| Compound | Symmetry | System | Method | Remark | Result |
|---|---|---|---|---|---|
| C2 Si1 Ta1 | P63mc, no. 186 | - | GGA-PBEsol | - | minimum optical phonon frequency ω_min at the Γ point (imaginary modes negative) 64.35 cm^-1 |
| Mn2F5 | P-1 | temperature: 300 | Boltzmann equation in PET-OMat, on a structure that the potential relaxed and DFT didn't | without scattering by spins | c-axis phonon thermal conductivity κ_ph at T = 300 K (Boltzmann transport equation, MLFF) 1.86 W m-1 K-1 |